With r²SCAN, we obtain for NiRhIr [I4mm] an energy above hull of 62 meV/atom, a cohesive energy of 5.70 eV/atom, a states at Fermi level of 1.21 per eV per atom, an unenhanced Sommerfeld coefficient of 8.55 mJ/(mol K²), a density of 15.21 g/cm³ and a formation energy with spin-orbit coupling of 0.031 eV/atom.
Calculations on La3In2Al [P-3m1] with r²SCAN yield an energy above hull of 50 meV/atom, a cohesive energy of 3.91 eV/atom, a states at Fermi level of 0.35 per eV per atom, an unenhanced Sommerfeld coefficient of 5.04 mJ/(mol K²) and a density of 6.22 g/cm³.
With PET-OMAD-S (machine-learned potential), we obtain for TlInS2 [R3m] a lowest optical phonon at the zone centre (negative if imaginary) of 46.79 cm⁻¹, a mean linear thermal expansion coefficient at 300 K of 20.99 10⁻⁶/K, a thermal expansion coefficient across the c axis at 300 K of 8.945 10⁻⁶/K, a thermal expansion coefficient along the c axis at 300 K of 45.08 10⁻⁶/K, a mean Grüneisen parameter at 300 K of 1.914 and a heat capacity at constant pressure at 300 K of 98.36 J/(mol K).
With r2SCAN+rVV10, we obtain for Ba$_4$SbSe$_2$ [I4$_1$/amd] an energy above hull of 101 meV/atom, a cohesive energy of 4.19 eV/atom, a states at Fermi level of 0.37 per eV per atom, an unenhanced Sommerfeld coefficient of 6.09 mJ/(mol K²), a density of 4.80 g/cm³ and a formation energy with spin-orbit coupling of -1.750 eV/atom.
With r²SCAN, we obtain for ScCoRh2C [P4/mmm] an energy above hull of 122 meV/atom, a cohesive energy of 5.85 eV/atom, a states at Fermi level of 0.28 per eV per atom, an unenhanced Sommerfeld coefficient of 3.25 mJ/(mol K²) and a density of 8.44 g/cm³.
With PET-OMAD-S (machine-learned potential), we obtain for rock salt BaTe a mean linear thermal expansion coefficient at 300 K of 17.64 10⁻⁶/K, a mean Grüneisen parameter at 300 K of 1.637, a heat capacity at constant pressure at 300 K of 50.54 J/(mol K) and an entropy at 298.15 K of 101.88 J/(mol K). In experiments on BaTe (Fm-3m), the standard entropy is 99.6 J/(mol K) (298 K).
With r²SCAN, we obtain for TiMoAl$_2$ [P4/mmm] an energy above hull of 49 meV/atom, a cohesive energy of 4.72 eV/atom, a states at Fermi level of 0.56 per eV per atom, an unenhanced Sommerfeld coefficient of 5.24 mJ/(mol K²) and a density of 5.34 g/cm³.
With PBEsol with spin–orbit coupling, we obtain for hcp Hf [P63/mmc] a superconducting gap of 0.043 meV, a London penetration depth of 58 nm, a coherence length of 1500 nm, a Sommerfeld coefficient with phonon enhancement of 2.5 mJ/(K² mol of formula units), a states of both spins at Fermi level of 0.74 per eV per atom and a plasma energy of 4.1 eV. When it is measured, the Sommerfeld coefficient is 2.21 mJ/(mol K²) (α, A3).
Calculations on Nb$_2$CSi [P6$_3$/mmc] with PBEsol+DMFT yield an electronic heat capacity coefficient γ of 3.244 mJ/(mol K²).
Calculations on TiNbSi [I4mm] with PBEsol+DMFT yield an electronic heat capacity coefficient γ of 7.542 mJ/(mol K²).
Calculations on La8RhIn3 [P63mc] with r²SCAN yield an energy above hull of 0.0 meV/atom, a cohesive energy of 4.22 eV/atom, a states at Fermi level of 0.42 per eV per atom, an unenhanced Sommerfeld coefficient of 11.8 mJ/(mol K²) and a density of 6.79 g/cm³.
Calculations on C72H8Si20 glass (mass density 2.715 g cm⁻³) with r2SCAN+rVV10 (remark: a learned potential made the glass) yield a vibrational entropy at 300 K of 0.873 k_B per atom and a zero-point energy of 151 meV/atom.
With r2SCAN+U+rVV10, we obtain for FeSb2F8 [P-1] a vibrational entropy (50 K) of 34 J/(mol K), a vibrational entropy (100 K) of 100 J/(mol K), a vibrational entropy (200 K) of 220 J/(mol K), a vibrational entropy (298 K) of 310 J/(mol K), a vibrational entropy (600 K) of 487 J/(mol K) and a vibrational entropy (1000 K) of 625 J/(mol K).
With r²SCAN, we obtain for CaNi$_4$Sn [F-43m] an energy above hull of 97 meV/atom, a cohesive energy of 4.15 eV/atom, a states at Fermi level of 0.81 per eV per atom, an unenhanced Sommerfeld coefficient of 11.40 mJ/(mol K²), a density of 7.70 g/cm³ and a formation energy with spin-orbit coupling of -0.153 eV/atom.
With r2SCAN+rVV10, we obtain for La$_4$B$_2$CI$_5$ [C2/m] an energy above hull of 3 meV/atom, a cohesive energy of 5.05 eV/atom, a states at Fermi level of 0.11 per eV per atom, an unenhanced Sommerfeld coefficient of 3.1 mJ/(mol K²), a density of 5.27 g/cm³ and a formation energy with spin-orbit coupling of -1.329 eV/atom.
Calculations on Mg$_4$AgPt$_3$Sb$_4$ [P-43m] with GGA-PBEsol yield a mean linear thermal expansion coefficient at 300 K of 12.18 10⁻⁶/K, a mean Grüneisen parameter at 300 K of 1.741, a heat capacity at constant pressure at 300 K of 292.8 J/(mol K) and an entropy at 298.15 K of 439.9 J/(mol K).